SrTe2 [C2/c] by r2SCAN+rVV10 => 5s orbital population per Te atom (occupied states) 1.9, barycentre of the filled part of the Te 5s band referenced to the valence band edge E_v -10.61 eV, 5p orbital population per Te atom (occupied states) 4.7, barycentre of the filled part of the Te 5p band referenced to the valence band edge E_v -2.06 eV
Mg2Rh3 [C2/m] by r2SCAN meta-GGA => 4d orbital population per Rh atom (occupied states) 8.4, Rh 4d-band center vs. E_F (occupied states) -2.83 eV
LaAg2Zn3 [P6/mmm] by r2SCAN meta-GGA => 3d orbital population per Zn atom (occupied states) 10, Zn 3d-band center vs. E_F (occupied states) -7.40 eV
IrV2Se6 [P-1] by r2SCAN+rVV10 => 5d orbital population per Ir atom (occupied states) 7.6, Ir 5d-band center vs. E_F (occupied states) -3.34 eV, 3d orbital population per V atom (occupied states) 3.8, V 3d-band center vs. E_F (occupied states) -2.18 eV, 4p orbital population per Se atom (occupied states) 4.3, Se 4p-band center vs. E_F (occupied states) -3.20 eV
5H-CaAlSi by r2SCAN meta-GGA => 3p orbital population per Al atom (occupied states) 2.5, Al 3p-band center vs. E_F (occupied states) -3.55 eV, 3p orbital population per Si atom (occupied states) 3.5, Si 3p-band center vs. E_F (occupied states) -3.10 eV
Mg2IrPt [P4/mmm] by r2SCAN meta-GGA => 5d orbital population per Ir atom (occupied states) 8.6, Ir 5d-band center vs. E_F (occupied states) -1.93 eV, 5d orbital population per Pt atom (occupied states) 9.4, Pt 5d-band center vs. E_F (occupied states) -3.04 eV
RhGe4 [P3121] by r2SCAN meta-GGA => 4d orbital population per Rh atom (occupied states) 8.3, Rh 4d-band center vs. E_F (occupied states) -3.35 eV, 4s orbital population per Ge atom (occupied states) 1.5, Ge 4s-band center vs. E_F (occupied states) -8.27 eV, 4p orbital population per Ge atom (occupied states) 2.5, Ge 4p-band center vs. E_F (occupied states) -3.87 eV
MgZn2Cl6 [Ibam] by r2SCAN+rVV10 => 3d orbital population per Zn atom (occupied states) 10, barycentre of the filled part of the Zn 3d band referenced to the valence band edge E_v -4.75 eV, 3p orbital population per Cl atom (occupied states) 5.7, barycentre of the filled part of the Cl 3p band referenced to the valence band edge E_v -1.30 eV
Sc2Au17 [R-3m] by r2SCAN meta-GGA => 3d orbital population per Sc atom (occupied states) 1.7, Sc 3d-band center vs. E_F (occupied states) -2.25 eV, 5d orbital population per Au atom (occupied states) 9.7, Au 5d-band center vs. E_F (occupied states) -4.40 eV
TiCu4In [F-43m] by r2SCAN meta-GGA => 3d orbital population per Ti atom (occupied states) 2.9, Ti 3d-band center vs. E_F (occupied states) -1.93 eV, 3d orbital population per Cu atom (occupied states) 9.7, Cu 3d-band center vs. E_F (occupied states) -3.52 eV, 5s orbital population per In atom (occupied states) 1.2, In 5s-band center vs. E_F (occupied states) -6.82 eV
NiNpMoO6 [P-31c] by r2SCAN+U => 4d orbital population per Mo atom (occupied states) 3.6, barycentre of the filled part of the Mo 4d band referenced to the valence band edge E_v -3.76 eV, 2p orbital population per O atom (occupied states) 4.7, barycentre of the filled part of the O 2p band referenced to the valence band edge E_v -3.74 eV
aravaipaite (Pb3AlF9·H2O) [P-1] by r2SCAN meta-GGA => 6s orbital population per Pb atom (occupied states) 1.9, barycentre of the filled part of the Pb 6s band referenced to the valence band edge E_v -4.30 eV, 6p orbital population per Pb atom (occupied states) 0.7, barycentre of the filled part of the Pb 6p band referenced to the valence band edge E_v -3.35 eV, 3p orbital population per Al atom (occupied states) 0.5, barycentre of the filled part of the Al 3p band referenced to the valence band edge E_v -4.15 eV
Mg4PdAg2In [R-3m] by r2SCAN meta-GGA => 4d orbital population per Pd atom (occupied states) 9.7, Pd 4d-band center vs. E_F (occupied states) -3.09 eV, 4d orbital population per Ag atom (occupied states) 9.9, Ag 4d-band center vs. E_F (occupied states) -5.47 eV, 5s orbital population per In atom (occupied states) 1.6, In 5s-band center vs. E_F (occupied states) -5.88 eV
La4ScAg3 [Pmmm] by r2SCAN meta-GGA => 4d orbital population per Ag atom (occupied states) 9.7, Ag 4d-band center vs. E_F (occupied states) -4.99 eV
Gd2NBr3 [P-1] by r2SCAN+rVV10 => 4p orbital population per Br atom (occupied states) 5.4, barycentre of the filled part of the Br 4p band referenced to the valence band edge E_v -2.38 eV
Ni3InAs [Pmmn] by r2SCAN meta-GGA => 4s orbital population per As atom (occupied states) 1.7, As 4s-band center vs. E_F (occupied states) -12.40 eV, 4p orbital population per As atom (occupied states) 3.7, As 4p-band center vs. E_F (occupied states) -5.22 eV